Calculated properties

rhombohedral SrMgAg$_{4}$Zn$_{2}$ [R$\bar{3}$m] by r2SCAN meta-GGA => unscreened intraband plasma energy 6.61 eV, lowest of the three principal unscreened plasma energies 4.88 eV, lowest plasmon energy 8.12 eV, Q$_{LSP}$ (−ε′/ε″) at 633 nm 1.8, solar absorptance α$_{s}$ (opaque) 19 %, luminous transmittance T$_{lum}$ for a 10 nm thin film 43 %
orthorhombic TiPd$_{3}$In$_{2}$ [Cmmm] by r2SCAN meta-GGA => unscreened intraband plasma energy 3.32 eV, lowest of the three principal unscreened plasma energies 2.36 eV, lowest plasmon energy 11.70 eV, solar absorptance α$_{s}$ (opaque) 43 %, luminous transmittance T$_{lum}$ for a 10 nm thin film 22 %, width of the hyperbolic region 0.00 eV
tetragonal LaHfPt [P4/nmm] by r2SCAN meta-GGA => unscreened intraband plasma energy 4.25 eV, lowest of the three principal unscreened plasma energies 3.87 eV, lowest plasmon energy 12.80 eV, solar absorptance α$_{s}$ (opaque) 48 %, luminous transmittance T$_{lum}$ for a 10 nm thin film 27 %, width of the hyperbolic region 0.00 eV
rhombohedral Hf$_{2}$AuAl$_{3}$ [R$\bar{3}$m] by r2SCAN meta-GGA => unscreened intraband plasma energy 3.84 eV, lowest of the three principal unscreened plasma energies 3.72 eV, lowest plasmon energy 17.48 eV, solar absorptance α$_{s}$ (opaque) 44 %, luminous transmittance T$_{lum}$ for a 10 nm thin film 22 %, width of the hyperbolic region 0.00 eV
tetragonal Ti$_{8}$FeAg$_{3}$ [P4/mmm] by r2SCAN meta-GGA => unscreened intraband plasma energy 2.98 eV, lowest of the three principal unscreened plasma energies 1.91 eV, lowest plasmon energy 11.44 eV, Q$_{LSP}$ (−ε′/ε″) at 633 nm 0.00, solar absorptance α$_{s}$ (opaque) 40 %, luminous transmittance T$_{lum}$ for a 10 nm thin film 16 %
orthorhombic YGeSb [Cmcm] by r2SCAN meta-GGA => unscreened intraband plasma energy 5.10 eV, lowest of the three principal unscreened plasma energies 2.04 eV, lowest plasmon energy 15.36 eV, solar absorptance α$_{s}$ (opaque) 41 %, luminous transmittance T$_{lum}$ for a 10 nm thin film 28 %, width of the hyperbolic region 0.00 eV
triclinic Au$_{5}$In$_{2}$Ge [P1] by r2SCAN meta-GGA => unscreened intraband plasma energy 5.34 eV, lowest of the three principal unscreened plasma energies 5.09 eV, lowest plasmon energy 10.96 eV, Q$_{LSP}$ (−ε′/ε″) at 633 nm 1.2, solar absorptance α$_{s}$ (opaque) 22 %, luminous transmittance T$_{lum}$ for a 10 nm thin film 20 %
tetragonal V$_{4}$MnGa [P4/mmm] by r2SCAN meta-GGA => unscreened intraband plasma energy 2.29 eV, lowest of the three principal unscreened plasma energies 1.34 eV, lowest plasmon energy 17.98 eV, solar absorptance α$_{s}$ (opaque) 44 %, luminous transmittance T$_{lum}$ for a 10 nm thin film 16 %, width of the hyperbolic region 0.00 eV
monoclinic Y$_{5}$PS$_{5}$ [C2/m] by r2SCAN meta-GGA => unscreened intraband plasma energy 3.85 eV, lowest of the three principal unscreened plasma energies 3.29 eV, lowest plasmon energy 1.75 eV, optical transparency window width ΔE above the plasmon 0.84 eV, solar absorptance α$_{s}$ (opaque) 61 %, luminous transmittance T$_{lum}$ for a 10 nm thin film 90 %
tetragonal Y$_{2}$RuPt [P4/mmm] by r2SCAN meta-GGA => unscreened intraband plasma energy 4.83 eV, lowest of the three principal unscreened plasma energies 4.55 eV, lowest plasmon energy 10.90 eV, Q$_{LSP}$ (−ε′/ε″) at 633 nm 0.13, solar absorptance α$_{s}$ (opaque) 40 %, luminous transmittance T$_{lum}$ for a 10 nm thin film 35 %
Ba3Au2P4 [C2/m] by r2SCAN+rVV10 => unscreened intraband plasma energy 2.59 eV, lowest of the three principal unscreened plasma energies 1.28 eV, lowest plasmon energy 11.99 eV, solar absorptance α$_{s}$ (opaque) 59 %, luminous transmittance T$_{lum}$ for a 10 nm thin film 37 %, width of the hyperbolic region 0.00 eV
monoclinic La$_{4}$SiSe$_{2}$S [P2/m] by r2SCAN+rVV10 => unscreened intraband plasma energy 3.77 eV, lowest of the three principal unscreened plasma energies 3.55 eV, lowest plasmon energy 11.70 eV, solar absorptance α$_{s}$ (opaque) 61 %, luminous transmittance T$_{lum}$ for a 10 nm thin film 58 %, width of the hyperbolic region 0.00 eV
double perovskite Sr$_{2}$MgOsO$_{6}$ by r2SCAN meta-GGA => unscreened intraband plasma energy 1.92 eV, lowest plasmon energy 0.95 eV, optical transparency window width ΔE above the plasmon 1.54 eV, solar absorptance α$_{s}$ (opaque) 79 %, luminous transmittance T$_{lum}$ for a 10 nm thin film 87 %, width of the hyperbolic region 0.00 eV
Nb3Mo2Pd [P4/mmm] by r2SCAN meta-GGA => unscreened intraband plasma energy 4.41 eV, lowest of the three principal unscreened plasma energies 4.29 eV, lowest plasmon energy 11.51 eV, Q$_{LSP}$ (−ε′/ε″) at 633 nm 0.19, solar absorptance α$_{s}$ (opaque) 35 %, luminous transmittance T$_{lum}$ for a 10 nm thin film 12 %
tetragonal Ba$_{2}$CaAg$_{3}$Sb$_{4}$ [P$\bar{4}$m2] by r2SCAN+rVV10 => unscreened intraband plasma energy 3.98 eV, lowest of the three principal unscreened plasma energies 0.18 eV, lowest plasmon energy 11.13 eV, solar absorptance α$_{s}$ (opaque) 55 %, luminous transmittance T$_{lum}$ for a 10 nm thin film 35 %, width of the hyperbolic region 0.92 eV
Cu2AsSe4 [P-42m] by r2SCAN meta-GGA => unscreened intraband plasma energy 2.79 eV, lowest plasmon energy 17.98 eV, solar absorptance α$_{s}$ (opaque) 66 %, luminous transmittance T$_{lum}$ for a 10 nm thin film 60 %, width of the hyperbolic region 0.00 eV, absorptive part ε$_{2}$ of the interband dielectric function averaged from 800 to 2500 nm 9.9